First-principles data

formula, symmetry, case, theory, result
orthorhombic Ca₃AgIn₂, Cmmm, -, r2SCAN meta-GGA, field gradient Vzz (Ag) 2.13 ×10²¹ V/m²; field gradient's asymmetry (Ag) 0.87; field gradient Vzz (In) -1.53 ×10²¹ V/m²; field gradient's asymmetry (In) 0.18; quadrupole coupling size (In) 28.5 MHz; highest NQR line (In) 4.73 MHz
Sr2ZnAs2, Cmc21, at 600 K, r2SCAN+rVV10, median free path (heat carriers) 8.8 nm; median speed (heat carriers) 2.2 km/s; median lifetime (heat carriers) 3.5 ps